Calculated properties

InSbTe2 [I4_1/amd] by r2SCAN -> ΔE_f -0.2 eV per atom
ScAuGe [P6_3mc] by PBE (remark: doubtful: it includes the strain energy of another functional's geometry) -> ΔE_f -0.8 eV per atom
strontium magnesium tetrafluoride [Cmc2_1] by r2SCAN+rVV10 -> ΔE_f -4.1 eV per atom
β-cadmium monouranate by r2SCAN+rVV10 -> ΔE_f -2.7 eV per atom
Mn2S6O21 [R3] by r2SCAN -> ΔE_f -1.4 eV per atom
Ba2PbZrO6 [R32] by r2SCAN -> ΔE_f -2.8 eV per atom
caesium hydride [Cmme] by r2SCAN -> ΔE_f -0.2 eV per atom; vs measured: CsH (rock-salt, Fm-3m): formation enthalpy = -54.2 kJ/mol (298 K)
sodium tetrathioantimonate [I-42m] by r2SCAN+rVV10 -> ΔE_f -0.9 eV per atom